Simulation summary

crystal, symmetry, method, "4-phonon scattering normalised by total scattering for heat-transporting modes at 300 K (phonon Boltzmann equation, HSE06 hybrid DFT) [%]"
SrCu3Sn4O12, No. 204, HSE, 5.3